Simulation summary

MnO [P-62m] was studied in r2SCAN+rVV10, where its conventional cell volume equals 69.14 Å³ and its number of formula units Z equals 3.
Within PBE, ordered Li$_3$P$_{0.5}$As$_{0.5}$ [P-6m2] is found to have a volume of the unit cell (8 atoms) of 122.6 Å³ and a volume per atom of 15.32 Å³.
Within r2SCAN+rVV10, SnTeO$_5$ [P2$_1$/c] is found to have a volume of the unit cell (28 atoms) of 323.4 Å³.
BaBi$_2$O$_4$Cl [P4/mmm] was studied in r2SCAN+rVV10, where its cell volume (8 atoms) equals 149.4 Å³.
NaCuSe [P4/nmm] was studied in LDA, where its cell volume V equals 105.5 Å³ and its number of atoms in the cell equals 6.
Within PBE, YMg$_2$Ni [Cmcm] is found to have a volume of the conventional unit cell (Z = 4) of 334.4 Å³ and a volume per atom of 20.90 Å³.
La$_2$YNi [Pnma] was studied in MACE-MPA-0 (machine-learned potential), where its unit-cell volume equals 462.1 Å³ and its number of atoms in the cell equals 16.
Within PBEsol, NiCuSb2 [P-3m1] is found to have a unit cell volume of 71.44 Å³ and a number of formula units Z of 1.
Within PET-OMAD-S (machine-learned potential), Y$_2$CuGa$_3$ [Cm] is found to have a cell volume V (Z = 2) of 226.8 Å³.
Within r²SCAN, Mg4ZrN4 [P-1] is found to have a volume of the unit cell (18 atoms) of 230.2 Å³.
Within SCAN, rock-salt ScN [Fm-3m] is found to have a cell volume (8 atoms) of 91.20 Å³ and a volume per atom of 11.40 Å³.
Within PBEsol, NbSeI [F-43m] is found to have a unit cell volume (48 atoms) of 1217 Å³ and a volume per atom of 25.36 Å³.